- trigonal strontium bismuth iron oxide (Sr3BiFe2O9) (P-3m1, #164): r2SCAN+U Bi 6s orbital occupancy per atom 0.9, occupied Bi 6s band centre relative to EF -9.92 eV, Bi 6p orbital occupancy per atom 1.1, occupied Bi 6p band centre relative to EF -5.24 eV, Fe 3d orbital occupancy per atom 5.6, occupied Fe 3d band centre relative to EF -6.32 eV
- triclinic C9H10BrIO (P-1, #2): r2SCAN+rVV10 C 2p orbital occupancy per atom 2.9, occupied C 2p band center relative to the valence band maximum -4.62 eV, H 1s orbital occupancy per atom 0.7, occupied H 1s band center relative to the valence band maximum -5.00 eV, O 2p orbital occupancy per atom 4.6, occupied O 2p band center relative to the valence band maximum -3.30 eV
- rhombohedral Ba2AsAt (R-3m, #166): r2SCAN+rVV10 At 6p orbital occupancy per atom 5.7, occupied At 6p band center relative to the valence band maximum -3.13 eV
- hexagonal TbCuIn intermetallic (P-62m, #189): r²SCAN Tb 5d orbital occupancy per atom 2.2, occupied Tb 5d band centre relative to EF -2.13 eV, Cu 3d orbital occupancy per atom 9.7, occupied Cu 3d band centre relative to EF -3.31 eV, In 5s orbital occupancy per atom 1.2, occupied In 5s band centre relative to EF -5.89 eV
- monoclinic Tl4GeS4 (Cc, #9): r2SCAN+rVV10 Tl 6s orbital occupancy per atom 1.8, occupied Tl 6s band center relative to the valence band maximum -4.21 eV, Tl 6p orbital occupancy per atom 1.0, Ge 4s orbital occupancy per atom 1.2, occupied Ge 4s band center relative to the valence band maximum -9.92 eV, Ge 4p orbital occupancy per atom 2.2
- orthorhombic In2SnBi intermetallic (Pmmn, #59): r2SCAN+rVV10 In 5s orbital occupancy per atom 1.3, occupied In 5s band centre relative to EF -4.95 eV, In 5p orbital occupancy per atom 1.8, Sn 5s orbital occupancy per atom 1.5, occupied Sn 5s band centre relative to EF -6.75 eV, Sn 5p orbital occupancy per atom 2.4
- NpAsSe (P21/m): r²SCAN Np 6d orbital occupancy per atom 2.1, Np 5f orbital occupancy per atom 4.2, occupied Np 5f band centre relative to EF -0.80 eV, As 4s orbital occupancy per atom 1.6, occupied As 4s band centre relative to EF -10.89 eV, As 4p orbital occupancy per atom 3.3
- tetragonal Hf2FePdCu2Al2 (P-4m2, #115): r²SCAN Hf 5d orbital occupancy per atom 3.2, occupied Hf 5d band centre relative to EF -2.64 eV, Fe 3d orbital occupancy per atom 6.9, occupied Fe 3d band centre relative to EF -1.74 eV, Pd 4d orbital occupancy per atom 9.2, occupied Pd 4d band centre relative to EF -4.00 eV
- rhombohedral rubidium zinc antimonide (Rb4ZnSb2) (R-3m, #166): r2SCAN+rVV10 Sb 5p orbital occupancy per atom 4.7, occupied Sb 5p band center relative to the valence band maximum -0.73 eV
- Ag3AlTe3 (P21/c): r2SCAN+rVV10 Ag 4d orbital occupancy per atom 9.9, occupied Ag 4d band center relative to the valence band maximum -3.97 eV, Al 3p orbital occupancy per atom 1.8, Te 5s orbital occupancy per atom 1.7, occupied Te 5s band center relative to the valence band maximum -11.14 eV, Te 5p orbital occupancy per atom 4.6
- monoclinic C12H15BrN2O2 (P21/m, #11): r2SCAN+rVV10 C 2p orbital occupancy per atom 2.9, occupied C 2p band center relative to the valence band maximum -4.15 eV, H 1s orbital occupancy per atom 0.8, occupied H 1s band center relative to the valence band maximum -4.44 eV, O 2p orbital occupancy per atom 4.2, occupied O 2p band center relative to the valence band maximum -4.51 eV
- orthorhombic scandium palladium germanide (ScPdGe) (Pnma, #62): r²SCAN Sc 3d orbital occupancy per atom 1.8, occupied Sc 3d band centre relative to EF -2.04 eV, Pd 4d orbital occupancy per atom 9.2, occupied Pd 4d band centre relative to EF -3.69 eV, Ge 4s orbital occupancy per atom 1.4, occupied Ge 4s band centre relative to EF -9.08 eV
- orthorhombic Ba2Au3Zn5 intermetallic (Ibam, #72): r²SCAN Ba 5p orbital occupancy per atom 6.0, occupied Ba 5p band centre relative to EF -13.75 eV, Au 5d orbital occupancy per atom 9.8, occupied Au 5d band centre relative to EF -4.77 eV, Zn 3d orbital occupancy per atom 10, occupied Zn 3d band centre relative to EF -7.48 eV
- tetragonal Pd12Cu3Ag intermetallic (P4/mmm, #123): r²SCAN Pd 4d orbital occupancy per atom 9.3, occupied Pd 4d band centre relative to EF -2.57 eV, Cu 3d orbital occupancy per atom 9.8, occupied Cu 3d band centre relative to EF -2.02 eV, Ag 4d orbital occupancy per atom 9.8, occupied Ag 4d band centre relative to EF -4.33 eV
- orthorhombic potassium tetrahydridozincate (K2ZnH4) (Pnma, #62): r²SCAN K 3p orbital occupancy per atom 6.0, occupied K 3p band center relative to the valence band maximum -12.66 eV, Zn 3d orbital occupancy per atom 10, occupied Zn 3d band center relative to the valence band maximum -4.96 eV, H 1s orbital occupancy per atom 1.6, occupied H 1s band center relative to the valence band maximum -1.32 eV
- trigonal RbU(PO4)2 (P-3m1, #164): r2SCAN+U P 3p orbital occupancy per atom 1.0, occupied P 3p band center relative to the valence band maximum -4.79 eV, O 2p orbital occupancy per atom 4.9, occupied O 2p band center relative to the valence band maximum -2.67 eV
- CaYPdGa (Amm2): r²SCAN Y 4d orbital occupancy per atom 1.9, occupied Y 4d band centre relative to EF -1.86 eV, Pd 4d orbital occupancy per atom 9.4, occupied Pd 4d band centre relative to EF -3.27 eV, Ga 4s orbital occupancy per atom 1.4, occupied Ga 4s band centre relative to EF -6.21 eV
- La2AgGa2 (C2/m): r²SCAN Ga 4s orbital occupancy per atom 1.2, occupied Ga 4s band centre relative to EF -6.06 eV, Ga 4p orbital occupancy per atom 2.3, occupied Ga 4p band centre relative to EF -1.63 eV
- trigonal cesium gadolinium yttrium telluride (Cs2GdYTe4) (P-3m1, #164): r2SCAN+rVV10 Cs 5p orbital occupancy per atom 6.0, occupied Cs 5p band center relative to the valence band maximum -8.62 eV, Gd 5d orbital occupancy per atom 1.8, Gd 4f orbital occupancy per atom 7.1, occupied Gd 4f band center relative to the valence band maximum -5.02 eV, Y 4d orbital occupancy per atom 1.8
- hexagonal plutonium osmium boride (PuOs3B2) (P6/mmm, #191): r²SCAN B 2p orbital occupancy per atom 2.5, occupied B 2p band centre relative to EF -4.49 eV
- ErCuAl (P-62m): r²SCAN Er 5d orbital occupancy per atom 2.2, occupied Er 5d band centre relative to EF -2.23 eV, Cu 3d orbital occupancy per atom 9.7, occupied Cu 3d band centre relative to EF -3.54 eV, Al 3p orbital occupancy per atom 2.5, occupied Al 3p band centre relative to EF -2.63 eV
- trigonal barium yttrium tin fluoride (Ba2YSn2F11) (P32, #145): r²SCAN Ba 5p orbital occupancy per atom 5.9, occupied Ba 5p band center relative to the valence band maximum -10.87 eV, Y 4d orbital occupancy per atom 1.0, occupied Y 4d band center relative to the valence band maximum -4.38 eV, Sn 5s orbital occupancy per atom 1.6, occupied Sn 5s band center relative to the valence band maximum -3.40 eV
- orthorhombic HfZrZn3 intermetallic (Cmcm, #63): r²SCAN Hf 5d orbital occupancy per atom 3.4, occupied Hf 5d band centre relative to EF -1.64 eV, Zr 4d orbital occupancy per atom 3.6, occupied Zr 4d band centre relative to EF -1.65 eV, Zn 3d orbital occupancy per atom 9.9, occupied Zn 3d band centre relative to EF -7.21 eV
- BaEu6H2Si3B6O26 (P6mm): r²SCAN H 1s orbital occupancy per atom 0.3, occupied H 1s band center relative to the valence band maximum -5.49 eV, Si 3p orbital occupancy per atom 0.9, occupied Si 3p band center relative to the valence band maximum -4.33 eV, B 2p orbital occupancy per atom 1.0, occupied B 2p band center relative to the valence band maximum -5.36 eV
- monoclinic Rh8PdPt2 intermetallic (C2/m, #12): r²SCAN Rh 4d orbital occupancy per atom 8.2, occupied Rh 4d band centre relative to EF -2.98 eV, Pd 4d orbital occupancy per atom 9.1, occupied Pd 4d band centre relative to EF -3.52 eV, Pt 5d orbital occupancy per atom 8.8, occupied Pt 5d band centre relative to EF -3.97 eV
- tetragonal La5Sc4Sn4 intermetallic (I4/m, #87): r²SCAN Sn 5s orbital occupancy per atom 1.4, occupied Sn 5s band centre relative to EF -7.22 eV, Sn 5p orbital occupancy per atom 3.2, occupied Sn 5p band centre relative to EF -1.84 eV
- tetragonal Sr2CoSbO6 (I4/mmm, #139): r2SCAN+U O 2p orbital occupancy per atom 5.2, occupied O 2p band center relative to the valence band maximum -2.24 eV
- orthorhombic Gd3NpO4Br4 (Amm2, #38): r2SCAN+rVV10 Np 5f orbital occupancy per atom 4.2, occupied Np 5f band center relative to the valence band maximum -0.21 eV, O 2p orbital occupancy per atom 4.8, occupied O 2p band center relative to the valence band maximum -4.68 eV, Br 4p orbital occupancy per atom 5.4, occupied Br 4p band center relative to the valence band maximum -4.24 eV
- monoclinic cesium potassium vanadium chloride (CsKVCl6) (Cm, #8): r2SCAN+U+rVV10 Cl 3p orbital occupancy per atom 5.5, occupied Cl 3p band center relative to the valence band maximum -2.00 eV
- hexagonal yttrium manganese gallium sulfide (Y3MnGaS7) (P63, #173): r²SCAN S 3p orbital occupancy per atom 4.8, occupied S 3p band center relative to the valence band maximum -2.85 eV
- tetragonal Ba2Ag3AuZn4 intermetallic (P-4m2, #115): r²SCAN Ba 5p orbital occupancy per atom 6.0, occupied Ba 5p band centre relative to EF -13.86 eV, Ag 4d orbital occupancy per atom 9.9, occupied Ag 4d band centre relative to EF -5.11 eV, Au 5d orbital occupancy per atom 9.8, occupied Au 5d band centre relative to EF -4.65 eV
- tetragonal MgPt5Bi intermetallic (P4/mmm, #123): r²SCAN Pt 5d orbital occupancy per atom 9.1, occupied Pt 5d band centre relative to EF -3.12 eV, Bi 6s orbital occupancy per atom 1.7, occupied Bi 6s band centre relative to EF -11.57 eV, Bi 6p orbital occupancy per atom 3.2, occupied Bi 6p band centre relative to EF -4.02 eV